| crystal | space group | case | functional | result |
|---|---|---|---|---|
| monoclinic VTaGe4 | No. 12 | - | PBEsol+DMFT | Sommerfeld parameter γ 5.814 mJ/(mol K²) |
| tetragonal Ba2AuBi5 | No. 107 | - | r2SCAN+rVV10 | energy above hull (E_hull) 122 meV atom⁻¹; cohesive energy Ec 3.15 eV/atom; density of states at the Fermi energy 0.54 per eV per atom; Sommerfeld constant without mass enhancement 10.08 mJ/(mol K²); density ρ 9.27 g/cm^3; E_form (SOC) -0.546 eV/atom |
| monoclinic NbW4Mo | No. 12 | - | PBEsol+DMFT | Sommerfeld parameter γ 5.736 mJ/(mol K²) |
| orthorhombic Fe6Co5Ir | No. 71 | - | r2SCAN meta-GGA | energy above hull (E_hull) 8 meV atom⁻¹; cohesive energy Ec 5.10 eV/atom; density of states at the Fermi energy 0.42 per eV per atom; Sommerfeld constant without mass enhancement 12.0 mJ/(mol K²); density ρ 9.59 g/cm^3; E_form (SOC) -0.206 eV/atom |
| orthorhombic MoCo5 | No. 65 | under biaxial strain of +3% in the (100) plane | PBEsol+DMFT | Sommerfeld parameter γ 60.90 mJ/(mol K²) |
| cubic Co2Pd3 | No. 213 | double counting: fixed, bands: pbesol, kelvin: 600 | PBEsol+DMFT at 600 K with a fixed double counting | share of the density of states projected onto magnetic ions at the poorer gap edge in dynamical mean-field theory (0 if there is no gap or a wide band sets it) 0.00 %; electronic heat capacity coefficient by DMFT 142.0 mJ/(mol K²) |
| GaAlP2 | P21/m | - | r2SCAN meta-GGA | isotropically averaged linear thermal expansion coefficient (TEC) at 300 K 4.941 ppm/°C; Grüneisen constant γ at 300 K 0.705; Cp at 300 K 84.88 J/(mol K); entropy (298.15 K) 92.40 J/(mol K) |
| KYbGeSe4 | P21 | - | r2SCAN+rVV10 | energy above hull (E_hull) 16 meV atom⁻¹; cohesive energy Ec 3.76 eV/atom; density of states at the Fermi energy 0.41 per eV per atom; Sommerfeld constant without mass enhancement 6.72 mJ/(mol K²); density ρ 5.13 g/cm^3; E_form (SOC) -1.194 eV/atom |